With hybrid DFT (HSE06), we obtain for rhombohedral CoF6Pt [R-3] a maximum absolute local magnetic moment on Co (atomic-sphere integration) of 2.65 μ_B. With hybrid DFT (HSE06), we obtain for Mg6ZnCoO8 [P4/mmm] a maximum absolute local magnetic moment on Co (atomic-sphere integration) of 2.60 μ_B. Calculations on monoclinic H3O8VY3 [P2_1/m] with hybrid DFT (HSE06) yield a maximum absolute local magnetic moment on V (atomic-sphere integration) of 0.72 μ_B. With hybrid DFT (HSE06), we obtain for monoclinic Br2I4Tl2V [C2/m] a maximum absolute local magnetic moment on V (atomic-sphere integration) of 1.12 μ_B.